monoclinic ScFeZn11 [C2/m] by DFT-r2SCAN => energy above hull 33 meV/atom, cohesive energy 2.04 eV/atom, states at Fermi level 0.32 per eV per atom, unenhanced Sommerfeld coefficient 9.8 mJ/(mol K²), density 7.19 g/cm³